Task: estimate the HSE06 result for monoclinic Pb2Sn2MgCdSe6 (C2, monoclinic).
Answer: conventional cell volume 631.2 Å³ and number of formula units Z 2

Q: What does HSE06 give for Mn2AlGe (I4mm) (remark: doubtful: the cells may be in different spin or electronic states, so their differences needn't come from the stated change)?
A: The conventional cell volume (Z = 2) is 105.1 Å³.

Task: estimate the r2SCAN+rVV10 result for trigonal Ba2LaN2Cl (P-3m1, trigonal).
Answer: unit cell volume (Z = 1) 142.1 Å³ and volume per atom 23.68 Å³

Task: estimate the r2SCAN result for Na3Pd2Sb (Amm2).
Answer: unit cell volume 260.0 Å³ and number of formula units Z 2

Q: What does TM give for ScSiO (R-3m)?
A: The unit cell volume (hexagonal axes) is 262.0 Å³ and the number of formula units Z is 6.

Task: estimate the BEEF-vdW result for tetragonal Hf2NbRu2Cu (P4mm, tetragonal).
Answer: cell volume V (Z = 1) 100.1 Å³

Q: What does PET-OMat-S (machine-learned potential) give for InAlGa2As2P2 (Pm)?
A: The unit cell volume is 188.3 Å³ and the number of atoms in the cell is 8.

Q: What does r2SCAN+D3(BJ)-ATM give for NiAs-type MgTe?
A: The conventional cell volume is 103.6 Å³ and the number of atoms in the cell is 4.

Q: What does PBEsol give for monoclinic WTa (P2_1/m, monoclinic)?
A: The unit cell volume is 66.12 Å³ and the number of atoms in the cell is 4.

Q: What does MACE-MPA-0 (machine-learned potential) give for orthorhombic LaNi3Zn2 (Cmcm, orthorhombic)?
A: The cell volume V (24 atoms) is 399.7 Å³ and the volume per atom is 16.65 Å³.

Task: estimate the r2SCAN result for orthorhombic Sc2HfO4 (Cmmm, orthorhombic).
Answer: conventional cell volume (Z = 2) 173.8 Å³

Q: What does r2SCAN give for tetragonal Fe5Sn2B (I4/mcm, tetragonal)?
A: The unit cell volume (Z = 4) is 439.7 Å³.

Q: What does r2SCANh give for trigonal SrAlPbH (P-3m1, trigonal)?
A: The cell volume V is 185.6 Å³ and the number of atoms in the cell is 8.

Q: What does r2SCAN give for tetragonal NaAgCu2Se2 (P4mm, tetragonal)?
A: The volume of the unit cell is 108.2 Å³, the number of atoms in the cell is 6 and the volume per atom is 18.04 Å³.

Task: estimate the r2SCAN result for hexagonal Zr9Cr4Fe (P6_3/mmc, hexagonal).
Answer: cell volume (Z = 2) 563.1 Å³ and volume per atom 20.11 Å³

Task: estimate the PET-OMAD-S (machine-learned potential) result for orthorhombic GeSn3TeSe3 (Immm, orthorhombic).
Answer: unit cell volume 839.7 Å³ and number of atoms in the cell 32

Task: estimate the PBE result for tetragonal BiTh2N2 (I4/mmm, tetragonal).
Answer: cell volume 235.3 Å³ and number of atoms in the cell 10

Q: What does r2SCAN give for SrEuAg2As2 (P-3m1)?
A: The unit-cell volume is 146.0 Å³ and the number of atoms in the cell is 6.

Q: What does PET-OMAD-S (machine-learned potential) give for trigonal TiSiC2 (P3m1, trigonal)?
A: The unit cell volume is 46.38 Å³, the number of formula units Z is 1 and the volume per atom is 11.60 Å³.

Q: What does PBE give for WVSi4 (P-1)?
A: The cell volume V is 80.11 Å³ and the number of formula units Z is 1.

Task: estimate the PBE result for Ga2Al2N3Sb (P3m1).
Answer: unit cell volume 121.2 Å³ and number of atoms in the cell 8

Task: estimate the r2SCAN+U result for LiCoPO4 (I-42d).
Answer: cell volume V (Z = 16) 1024 Å³

Task: estimate the r2SCAN result for tetragonal Li4Rh4PbSi3 (I4mm, tetragonal).
Answer: unit cell volume 409.8 Å³ and number of formula units Z 2

Q: What does r2SCAN give for monoclinic Ba3Cu2AgO6 (C2/m, monoclinic)?
A: The volume of the conventional unit cell is 375.9 Å³, the number of atoms in the cell is 24 and the volume per atom is 15.66 Å³.

Q: What does PET-OMAD-S (machine-learned potential) give for luzonite-type InGa3As4?
A: The unit cell volume is 192.6 Å³ and the number of formula units Z is 1.

Q: What does r2SCAN give for HfZrPd (P4/nmm)?
A: The unit cell volume (6 atoms) is 117.8 Å³.

Q: What does r2SCAN give for monoclinic In3Al3GaSbAs6 (Cm, monoclinic)?
A: The volume of the conventional unit cell (28 atoms) is 725.0 Å³.

Task: estimate the PBE result for rock-salt ZrC.
Answer: unit cell volume (8 atoms) 104.7 Å³

Task: estimate the r2SCAN+D3(BJ) result for Sc2CI2 (P-3m1).
Answer: cell volume V 115.7 Å³, number of formula units Z 1 and volume per atom 23.14 Å³

Q: What does r2SCAN+D3(BJ) give for orthorhombic V2B3 (Cmcm, orthorhombic)?
A: The volume of the unit cell is 162.2 Å³, the number of formula units Z is 4 and the volume per atom is 8.109 Å³.

Q: What does HSE06 give for monoclinic NiAg3Cu2Al8 (Pm, monoclinic)?
A: The unit cell volume (14 atoms) is 212.3 Å³.

Task: estimate the PBE result for trigonal Sn2Ge5Si5 (P3m1, trigonal).
Answer: cell volume V (Z = 1) 291.4 Å³